DFT results

Sn₂Ru₂CaB (P4/mmm) by r²SCAN → ħω_p (intraband, unscreened) 3.30 eV, lowest principal unscreened plasma frequency 3.10 eV, lowest plasmon energy 12.81 eV, solar absorptivity of the opaque material 54 %, visible light transmittance of a 10 nm film 34 %, spectral width of the hyperbolic regime 0.00 eV
FeGd₂C₂ (C2/m) by r²SCAN → atomic volume 16.2 Å3/atom
Zn₇Ta (Fm3̄m), Hg_{Zn} defect (next to 12 Zn), substituted fraction x = 1/28 by HSE06 → electronic density of states near the Fermi level (within about 0.4 eV) 0.260 states/eV per atom
Ni(BrO₄)₂·6H₂O (P3̄) by HSE06 → calculated bandgap energy 5.15 eV
CoScB₄ (Pbam) by r²SCAN → net magnetic moment μ 0.00 μ_B/atom
Y3Pt2AgIn3 (P-62m) by r²SCAN → orbital-resolved DOS at EF for Y 4d (eV⁻¹ per Y atom) 0.61, orbital-resolved DOS at EF for Pt 5d (eV⁻¹ per Pt atom) 0.15, orbital-resolved DOS at EF for Ag 4d (eV⁻¹ per Ag atom) 0.038, orbital-resolved DOS at EF for In 5s (eV⁻¹ per In atom) 0.027, orbital-resolved DOS at EF for In 5p (eV⁻¹ per In atom) 0.40
hexagonal Gd₂O₃(0001), terminated by O over Gd, from the bulk band edges by r²SCAN → surface electron affinity 1.89 eV; vs experiment: Gd2O3 (Ia-3): surface electron affinity = 2.5 eV
Pd₈Mn (I4/mmm), ↑↓↑↓ spin stacking of (110) planes by PBEsol → mass density 11.59 g/cm^3, mean distance to the closest neighbouring atom 2.707 Å